Calculated properties

According to r2SCAN + spin-orbit coupling, Co9 Mn1 V1 W1 (space group #160) has an orbital moments (spins along c, V) of -0.025 μB and an orbital moments (spins along a, V) of -0.016 μB.
At the r2SCAN + spin-orbit coupling level, Pd1 Pt2 V1 (space group #139) shows an orbital moments (spins along [110], V) of 0.023 μB and an orbital moments (spins along [1 −1 0], V) of 0.052 μB.
At the r2SCAN + spin-orbit coupling level, ScCo2Sb (space group Fm-3m) shows an orbital moments (spins along a, Sc) of -0.004 μB and an orbital moments (spins along a, Co) of 0.041 μB.
According to r2SCAN + spin-orbit coupling, Cr2 Mn1 Ti1 (space group #216) has an orbital moments (spins along a, Ti) of -0.010 μB and an orbital moments (spins along a, Mn) of 0.008 μB.